## rock-salt InSb
LDA results
remark: doubtful: it includes the strain energy of another functional's geometry
energy relative to zinc blende: 83.10 meV per atom

## antifluorite K$_{2}$Se, at 4 GPa
PBEsol results
cell parameter a: 7.199 Å
D$_{calc}$: 2.799 g/cm^3
mean nearest-neighbour (NN) spacing: 3.117 Å
shortest K–neighbor distance in the first coordination shell: 3.117 Å
distance from K to its farthest first-shell neighbor: 3.117 Å
change in cell volume: -14.51 %
expt.: K2Se (Fm-3m) at ambient pressure: density = 2.3 g/cm³; K2Se (cF12, Fm-3m) at ambient pressure: a = 7.69 Å